DFT results

TiSiGe in P2/c; r2SCAN; volume of the conventional unit cell (Z = 4): 178.6 Å³; volume per atom: 14.89 Å³
ZrSiC₂ in P3m1; PBEsol; volume of the unit cell (4 atoms): 52.71 Å³